| crystal | functional | shortest interfacial contact distance [Å] | interface dipole [eV] |
|---|---|---|---|
| Pm-3n V3Si(110) on F-43m NdPdBi(110) | r2SCAN+rVV10 | 2.55 | 1.21 |